Calculated properties

[r²SCAN] LiTbO2 [Pnma], (001) surface, ending in Li over half a plane of O, O and Tb (remark: 4f levels left out): filled surface states above valence top = 0.49 eV, empty surface states below conduction bottom = 1.12 eV, tensile surface stress averaged over directions = 0.2 N/m
[r²SCAN] (10-14) La2OSeF2 surface [R-3m, no. 166], terminated by F over La: filled surface states above valence top = 0.14 eV, tensile surface stress averaged over directions = 1.4 N/m
[r²SCAN] calcium chromate (CaCrO4) [I41/amd, no. 141], (110) slab, terminated by 2 O over CaCr: filled surface states above valence top = 0.20 eV, tensile surface stress averaged over directions = 1.0 N/m
[r²SCAN] Ba3Sc(CO3)F7 [Cmcm], (221) surface, ending in F over O: filled surface states above valence top = 0.64 eV, tensile surface stress averaged over directions = 0.6 N/m